Within r2SCAN, MgIrCuIn (F-43m) is found to have a plasma frequency ωp of 6.92 eV, an rms band velocity at the Fermi level of 8.51 ×10⁵ m/s and a product of resistivity and mean free path of 9.43 ×10⁻¹⁶ Ω m².

Within r2SCAN, Sr2Ag3Sn2 (C2/m) is found to have a Vzz(Sr) of 2.32 ×10²¹ V/m², an EFG asymmetry parameter η at the Sr site of 0.06, a magnitude of the Sr quadrupole coupling constant of 17.1 MHz, a highest NQR transition frequency for Sr of 2.85 MHz, a Vzz(Sn) of -17.4 ×10²¹ V/m² and an EFG asymmetry parameter η at the Sn site of 0.97.